crystal, symmetry, functional, remark, result
C13H9MnNO5, Imma, r²SCAN+rVV10, -, unit cell volume 1293 Å³; number of formula units Z 4
U3O8 (triuranium octaoxide), Cmmm, r2SCAN, -, unit cell volume (Z = 2) 335.6 Å³; volume per atom 15.25 Å³
BeZnS2, Cm, PBEsol, -, unit cell volume 264.4 Å³; number of formula units Z 4
HoCo2Si2, I4/mmm, PBE, -, unit cell volume 145.5 Å³; number of atoms in the cell 10
Ta3NbMo2, P4/mmm, TM, -, unit cell volume 102.0 Å³; number of formula units Z 1; volume per atom 17.00 Å³
AcAuTe, Pnma, r2SCAN, -, unit cell volume 383.3 Å³; number of atoms in the cell 12
SrZnO2 (strontium zinc oxide), Pnma, SevenNet-0 (machine-learned potential), -, unit cell volume 228.4 Å³; number of atoms in the cell 16
Zr7C3Se6, C2/m, r2SCAN, -, unit cell volume (32 atoms) 611.8 Å³
HfTiZr4In4, P4/m, PET-OMat-S (machine-learned potential), -, unit cell volume 226.9 Å³; number of formula units Z 1
Hg2Zn3S4Se, R3m, WC, -, unit cell volume (hexagonal axes) 681.9 Å³; number of formula units Z 3
Co10NiCu, P3m1, PBE, -, unit cell volume 132.4 Å³; number of atoms in the cell 12; volume per atom 11.04 Å³
In2SSeTe, Pm, PET-OMat-S+D3(BJ) (machine-learned potential), -, unit cell volume (10 atoms) 282.7 Å³
hexagonal Ag2O, P-3m1, RPBE, -, unit cell volume 46.90 Å³; number of atoms in the cell 3
CsRbSr2F6, R32, r2SCAN, -, unit cell volume (hexagonal axes) 626.1 Å³; number of formula units Z 3
Pt6TiSi2, P-6, PBEsol, -, unit cell volume 132.5 Å³; number of formula units Z 1; volume per atom 14.72 Å³
fcc copper, -, PBEsol, -, unit cell volume 45.55 Å³; number of atoms in the cell 4
TiZrVTe6, Cm, rVV10, -, unit cell volume 517.8 Å³; number of formula units Z 2
B2 SrCd, -, PBE, -, unit cell volume 67.63 Å³; number of atoms in the cell 2
MnNbSi2, P21, PET-OMat-S (machine-learned potential), -, unit cell volume (8 atoms) 113.6 Å³
TaNbAsP, Imm2, PET-MAD-S 1.6 (machine-learned potential), -, unit cell volume 133.4 Å³; number of atoms in the cell 8; volume per atom 16.67 Å³
Ce5Si3, P63/mcm, r2SCAN, -, unit cell volume 437.6 Å³; number of formula units Z 2
LuAlB2O6, R-3, WC, -, unit cell volume (hexagonal axes) 284.1 Å³; number of atoms in the cell 30; volume per atom 9.470 Å³
Mo (molybdenum), Im-3m, r2SCAN, -, unit cell volume (2 atoms) 31.25 Å³; volume per atom 15.62 Å³
Sc4AlSeS2, P2/m, HISS, -, unit cell volume 154.4 Å³; number of atoms in the cell 8
Zr4Pt2O, Fd-3m, r2SCAN, -, unit cell volume 1967 Å³; number of atoms in the cell 112
Bi2MoTe2, R-3m, r²SCAN+rVV10, -, unit cell volume (hexagonal axes) 461.6 Å³; number of formula units Z 3; volume per atom 30.77 Å³
LiLaW2O8, I-4, PBEsol, -, unit cell volume 315.9 Å³; number of atoms in the cell 24
Mg4Ge3Se5Te2, R3m, SCAN, -, "unit cell volume (hexagonal axes, 42 atoms) 954.7 Å³; volume per atom 22.73 Å³"
Pb3Sn2TiO9, Pm, PBEsol, -, unit cell volume 200.5 Å³; number of formula units Z 1; volume per atom 13.37 Å³
Ca4TlPb3, Im-3m, r2SCAN, -, unit cell volume (Z = 2) 476.8 Å³
Al2Ge2O7, C2/m, HSE06, -, unit cell volume (22 atoms) 234.3 Å³
Fe2SeTe, P-6m2, PBEsol, doubtful, unit cell volume 64.35 Å³; number of formula units Z 1